Simulation summary

Compound & Space group & Method & Result \\
\hline
Sc$_5$CoRu$_4$ & P4/mmm, no. 123 & r²SCAN & unit cell volume (Z = 1) 161.5 Å³ \\
SrRh$_2$B$_2$ & Fddd, no. 70 & PET-OMat-S (machine-learned potential) & volume of the conventional unit cell 612.1 Å³; number of atoms in the cell 40 \\
Ca3Ru2 & P4132 & SevenNet-l3i5 (machine-learned potential) & volume of the conventional unit cell 472.8 Å³; number of atoms in the cell 20 \\
VRuIrPt & Pmmm & vdW-DF2 & cell volume V 61.23 Å³; number of formula units Z 1 \\
WMoO$_6$ & R3m, no. 160 & PET-MAD-S 1.6 (machine-learned potential) & volume of the conventional unit cell (hexagonal axes) 339.8 Å³; number of formula units Z 3 \\
Ca$_2$SrTi$_3$O$_9$ & Amm2, no. 38 & PET-MAD-S 1.6 (machine-learned potential) & conventional cell volume (30 atoms) 349.4 Å³ \\
Cs$_2$MnBr$_6$ & Fm$\bar{3}$m, no. 225 & r2SCAN+U & unit cell volume 1248 Å³; number of formula units Z 4 \\
Mn$_4$Sb$_2$Se & P4$_2$/nmc, no. 137 & r2SCAN+rVV10 & cell volume V 347.9 Å³; number of atoms in the cell 14 \\
GaAl$_3$As$_4$ & Pm, no. 6 & PBE & unit cell volume 188.8 Å³; number of atoms in the cell 8 \\
BaLaCuS$_2$Se & Cmcm, no. 63 & HSE06 & volume of the conventional unit cell 643.5 Å³; number of atoms in the cell 24; volume per atom 26.81 Å³ \\
CdEr$_3$N & Pm$\bar{3}$m, no. 221 & MACE-MPA-0 (machine-learned potential) & cell volume V 109.0 Å³; number of formula units Z 1 \\
Ga$_4$SnO$_8$ & C2/m, no. 12 & HSE06 & conventional cell volume (26 atoms) 300.6 Å³; volume per atom 11.56 Å³ \\
BC8 silicon & - & HSE06 & unit cell volume 290.7 Å³; number of atoms in the cell 16; volume per atom 18.17 Å³ \\
MgTi$_5$N$_6$ & C2/m, no. 12 & r²SCAN & volume of the conventional unit cell (24 atoms) 227.8 Å³ \\
Hf2Ni2GaSb & I-42d & r²SCAN & unit-cell volume (24 atoms) 423.8 Å³ \\
TlAcSe$_2$ & R$\bar{3}$m, no. 166 & r2SCANh & conventional cell volume (hexagonal axes) 415.6 Å³; number of atoms in the cell 12; volume per atom 34.63 Å³ \\
TlInPb$_2$ & R$\bar{3}$m, no. 166 & r²SCAN & volume of the conventional unit cell (hexagonal axes, 12 atoms) 358.7 Å³ \\
Lu2AgSn & Fm-3m & r2SCAN-L & unit cell volume 379.8 Å³; number of formula units Z 4 \\
Mo$_2$O$_2$ICl$_7$ & P1, no. 1 & r2SCAN+rVV10 & cell volume V 289.8 Å³; number of formula units Z 1 \\
CdZn$_4$Se$_4$S & Imm2, no. 44 & r2SCAN+rVV10 & unit cell volume 457.4 Å³; number of formula units Z 2; volume per atom 22.87 Å³ \\
BaPO3 & R3m & MACE-MPA-0 (machine-learned potential) & unit cell volume (hexagonal axes, 30 atoms) 780.1 Å³ \\
PdAu & R$\bar{3}$m, no. 166 & PET-MAD-S 1.6 (machine-learned potential) & unit cell volume (hexagonal axes, 6 atoms) 97.79 Å³ \\
B2 AlCo & - & PBE & unit cell volume 23.35 Å³; number of formula units Z 1 \\
Ba4CaGe & P4/nmm & r²SCAN & unit cell volume (Z = 4) 1202 Å³ \\